Computed values

La6RuBr10 [P-1] was studied in r2SCAN+rVV10, where its density of states effective mass for electrons equals 6.7 m_0, its N$_{c}$ at 300 K equals 4.4e+20 cm^-3, its CB1–CB2 separation equals 0.27 eV, its hole effective mass equals 2.0 m_0, its valence-band density-of-states effective mass equals 2.7 m_0 and its effective valence band density of states (300 K) equals 1.1e+20 cm^-3.
Within r2SCAN meta-GGA, Cu5HgSn2Te4Se4 [P-42m] (wavelength: 633, thickness: 10) is found to have a yellowness (b*) of 0.0, a chroma C* of 5, a planar-surface α$_{s}$ of 68 %, a T$_{vis}$ (daylight, 10 nm thick film) of 49 %, a width of the energy window where the principal components of Re ε differ in sign of 0.00 eV and a 633 nm reflectivity contrast between light polarizations of 1 points.
Within HSE06 hybrid DFT, potassium hexafluoroarsenate [R-3, No. 148] (+1.5% axial strain in the [0001] direction) is found to have a calculated energy gap of 8.14 eV.
Nb6MoRh [Pm-3] was studied in r2SCAN meta-GGA, where its electric field gradient V$_{zz}$ at Nb equals 12.0 ×10²¹ V/m², its EFG asymmetry parameter η at the Nb site equals 0.13, its size of the Nb NMR quadrupolar coupling C$_{Q}$ equals 92.5 MHz, its highest zero-field quadrupole resonance frequency of the Nb nuclei equals 15.4 MHz, its electric field gradient V$_{zz}$ at Mo equals 0.00 ×10²¹ V/m² and its electric field gradient V$_{zz}$ at Rh equals 0.00 ×10²¹ V/m².
Within r2SCAN+rVV10, V$_{2}$Mn$_{4}$GeSi [P4/mmm, No. 123] (ordered, space group P4/mmm, 67% unlike pairs) (remark: doubtful: it includes the strain energy of another functional's geometry) is found to have an energy difference ΔE with respect to the P4/mmm arrangement having 100% dissimilar-atom pairs of 72.78 meV per atom.
Within r2SCAN+U, Ga$_{2}$AlCrO$_{6}$ [R3, No. 146] (300 K) is found to have a force from third-order IFCs as % of that from second-order IFCs at classical thermal displacements of 13, a 4ph percentage of the scattering rate of heat-carrying modes of 4 and a percentage of lattice thermal conductivity from wave-like tunnelling of 2.
Ba$_{8}$TaNb$_{15}$O$_{48}$ [Cm, No. 8] was studied in r2SCANh, where its calculated energy gap equals 3.54 eV.
C$_{5}$H$_{10}$ClNO [P2$_{1}$2$_{1}$2$_{1}$, No. 19] was studied in r2SCAN+rVV10, where its density of states effective mass for electrons equals 5.9 m_0, its N$_{c}$ at 300 K equals 3.6e+20 cm^-3, its CB1–CB2 separation equals 0.00 eV, its hole effective mass equals 24 m_0, its valence-band density-of-states effective mass equals 16 m_0 and its effective valence band density of states (300 K) equals 1.6e+21 cm^-3.
glassy C$_{91}$H$_{9}$ (at.%, 3.464 g/cm3) was studied in r2SCAN+rVV10 (remark: a learned potential made the glass; the glass is under strong stress), where its Cahill–Pohl κ$_{min}$ at 300 K equals 1.8 W/mK, its high-temperature k$_{min}$ from the Cahill model equals 7.2 W/mK, its longitudinal acoustic velocity equals 17.4 km s⁻¹ and its shear wave velocity equals 11.0 km s⁻¹.
η6-Cu5Sn4 [C2] was studied in r2SCAN+rVV10, where its mass per unit volume equals 8.49 g/cm^3, its decomposition energy (negative if stable) equals 15 meV per atom, its cohesion energy equals 3.83 eV atom⁻¹ and its DOS at the Fermi level equals 0.32 per eV per atom.
Zn2MoO4(TeO3) [P21] was studied in revTPSS, where its formation energy per atom equals -1.49 eV atom⁻¹.
Within r2SCAN meta-GGA, SrCa4Pd2 [P21/m] is found to have a cell volume per atom of 31.2 Å³/atom.